Computed values

r2SCAN with spin–orbit coupling gives holes in LaMoN<sub>3</sub> (C2/c, #15) a peak relaxation-time-normalized power factor at room temperature of 16 ×10¹⁰ W/(m K² s), a peak relaxation-time-normalized power factor at 600 K of 26 ×10¹⁰ W/(m K² s) and a peak relaxation-time-normalized power factor at 900 K of 28 ×10¹⁰ W/(m K² s).
r2SCANh gives Li<sub>2</sub>Mg<sub>3</sub>Si<sub>2</sub> (P4<sub>2</sub>mc, #105) a volume of 18 Å³ per atom.
DFT-r2SCAN gives NbCoSi<sub>2</sub> (Pbam, #55) (remark: the magnetic order is undecided) a maximum on-site magnetic moment of 0.33 μ_B, a magnetization of 0.05 T, an abs(P(E<sub>F</sub>)) of 17 % and an energetic preference for ferromagnetism over the lowest-lying alternative ordering of 2 meV per magnetic atom.
r2SCAN+rVV10 shifted to the HSE06 gap gives Ba<sub>2</sub>SnTe<sub>3</sub> (C2/c, #15) a n<sub>∞</sub> of 2.79, an electronic contribution to the dielectric constant of 7.80, a real refractive index (589 nm) of 3.31, a Δn(λ → ∞) of 0.079, a birefringence at 589 nm of 0.228 and a threshold energy for direct absorption of 1 per micrometer of 2.32 eV.
r2SCAN with spin–orbit coupling predicts that Ag<sub>4</sub>CdSi<sub>2</sub>S<sub>7</sub> (Cc, #9) has a 900 K thermoelectric power (TEP) without doping of -793 uV/K.
DFT-r2SCAN gives BeZn<sub>3</sub>SeTe<sub>3</sub> (Pmm2, #25) a frequency of the lowest Γ-point optical mode (negative values denote imaginary frequencies) of 53.12 cm⁻¹, a relative permittivity ε<sub>r</sub> (electronic contribution, averaged over directions) of 7.327 and a mean long-wavelength refractive index of 2.707.
DFT-r2SCAN gives MgGaSn<sub>2</sub> (Cmmm, #65) a principal component of the electric field gradient at the magnesium site of 0.20 ×10²¹ V/m², an EFG asymmetry (Mg) of 0.30, an unsigned quadrupole coupling constant (QCC) of Mg of 0.959 MHz, a highest nuclear quadrupole resonance frequency of magnesium of 0.283 MHz, a principal component of the electric field gradient at the gallium site of 1.33 ×10²¹ V/m² and an EFG asymmetry (Ga) of 0.08.
DFT-r2SCAN predicts that CaLa3Pd4 (Im-3m) has an elastic stiffness C11 of 109 GPa, an elastic stiffness C12 of 52.9 GPa and an elastic stiffness C44 of 16.3 GPa.
DFT-r2SCAN predicts that Ni<sub>2</sub>CoSb (P4/mmm, #123) has a N(E<sub>F</sub>) including spin-orbit coupling of 0.33 per eV per atom.
PET-OMAD-S (machine-learned potential) gives Ta<sub>2</sub>Nb<sub>2</sub>C<sub>3</sub> (R-3m, #166) (remark: doubtful: the cell is unstable against strain in DFT) a single-crystal elastic constant C11 of 403.6 GPa, a single-crystal elastic constant C12 of 156.6 GPa, a single-crystal elastic constant C13 of 166.8 GPa, a single-crystal elastic constant C33 of 374.2 GPa and a single-crystal elastic constant C44 of -78.89 GPa.
r2SCAN+U gives Na<sub>2</sub>Ni<sub>3</sub>O<sub>6</sub> (C2/m, #12) (temperature: 300) (remark: without scattering by spins) a lattice thermal conductivity along the most conductive direction at room temperature (BTE, r2SCAN+U) of 15.90 W/m·K, an average κ<sub>L</sub> at room temperature without isotope scattering (r2SCAN+U, phonon BTE) of 11.60 W/m·K, a κ<sub>L</sub> along a at room temperature (BTE, r2SCAN+U) of 15.90 W/m·K, a lattice contribution to the thermal conductivity along b at room temperature (Peierls–Boltzmann equation, r2SCAN with a Hubbard U correction) of 14.14 W/m·K and a c-axis lattice thermal conductivity at room temperature from the Boltzmann transport equation with r2SCAN+U of 5.21 W/m·K.
DFT-r2SCAN predicts that Ag2SnSSe2 (Cmc21) (remark: doubtful: the gap is so narrow that the bands may be inverted) has a m<sub>h</sub>* (harmonic average over directions) of 1.205 mₑ.
r2SCAN+rVV10 predicts that GdPSe<sub>2</sub>S<sub>2</sub> (P-1, #2) has an energy above the convex hull of 11 meV/atom, an E<sub>coh</sub> per atom of 4.33 eV atom⁻¹ and a mass per unit volume of 4.51 g/cc.
DFT-r2SCAN gives the (110) surface of ZrNi<sub>4</sub>Ag (F-43m, #216) (top layer half a plane of Ni, then ZrNi<sub>2</sub>Ag) a surface formation energy of 2.4 J m-2.
r2SCAN+U predicts that KFeCr<sub>2</sub>O<sub>8</sub> (C2/m, #12) has a 3p orbital population per K atom (occupied states) of 6.0, a centre of gravity of the occupied K 3p states with respect to the top of the valence band of -10.83 eV, a 3d orbital population per Fe atom (occupied states) of 5.6, a centre of gravity of the occupied Fe 3d states with respect to the top of the valence band of -5.61 eV, a 3d orbital population per Cr atom (occupied states) of 3.9 and a centre of gravity of the occupied Cr 3d states with respect to the top of the valence band of -3.72 eV.
DFT-PBEsol gives the (11-20) surface of NiAgAl<sub>3</sub> (R3m, #160) (film 7.1 angstroms in thickness) a workfunction of 4.2 eV.
DFT-r2SCAN gives BiIn2WO8 (Cmmm) a real permittivity ε′ at 633 nm of 4.6 and an optical dielectric constant (imaginary part, 633 nm) of 1.4.
DFT-r2SCAN gives Sc<sub>5</sub>PdIn<sub>4</sub> (P4/mmm, #123) a distance between the nearest scandium and palladium atoms of 2.83 angstrom and a distance between the nearest scandium and indium atoms of 3.13 angstrom.
r2SCAN+rVV10 gives TlGdSeS (R3m, #160) an E(VB) − E(VB−1) in the spin channel of the valence-band maximum of 0.90 eV.
r2SCAN+rVV10 gives Hg<sub>9</sub>O<sub>2</sub>F<sub>14</sub> (P-3, #147) a mass per unit volume of 9.22 g/cc, a decomposition energy ΔE<sub>d</sub> (compound minus competing phases) of 19 meV/atom and an E<sub>coh</sub> per atom of 2.45 eV atom⁻¹.
DFT-HSE06 predicts that Li<sub>3</sub>LaU<sub>2</sub>Se<sub>6</sub> (C2/m, #12) has a calculated smallest direct gap of 0.79 eV.
r2SCAN+rVV10 predicts that monolayer GeS on Ru(10-11) (remark: the sheet didn't stay whole) has an unrelaxed work of separation W<sub>sep</sub> of 3.675 J m-2, an equilibrium interlayer distance d<sub>eq</sub> of 1.689 angstrom, a contact work function of 5.032 eV and a vacuum level shift on adding the 2D layer of -0.852 eV.
DFT-r2SCAN predicts that Ni<sub>7</sub>Au<sub>2</sub> (P-31m, #162) has a ρ × λ (worst axis) of 8.00 ×10⁻¹⁶ Ω m² and a spin polarisation of the current of 60 %.
r2SCAN+rVV10 with HSE06 band edges predicts that lithium fluoride (100) (Fm-3m) on a SiGe(110) (F-43m) substrate has a VBO (LiF relative to SiGe) of -4.45 eV and a CBO (LiF relative to SiGe) of 6.39 eV.